VTiWSi6 (P2)
functional: r²SCAN
unit cell volume: 119.3 Å³
number of formula units Z: 1
volume per atom: 13.25 Å³

B2 CdAg
functional: rSCAN
unit cell volume: 37.33 Å³
number of formula units Z: 1

GaB3NPAs2 (#8)
functional: GFN1-xTB (tight binding)
unit cell volume (16 atoms): 204.9 Å³

Sc3Y2N5 (#166)
functional: MACE-MPA-0 (machine-learned potential)
unit cell volume (hexagonal axes): 385.2 Å³
number of atoms in the cell: 30

GaMgLi2 (#225)
functional: HSE12s
unit cell volume: 266.4 Å³
number of atoms in the cell: 16

PtRh2Sc3 (#123)
functional: r2SCAN+SOC
unit cell volume (6 atoms): 101.6 Å³
volume per atom: 16.94 Å³

B2 rhodium aluminide
functional: LDA
unit cell volume: 25.75 Å³
number of formula units Z: 1

AlFeGe (#129)
functional: HSE06
unit cell volume (Z = 2): 83.76 Å³
volume per atom: 13.96 Å³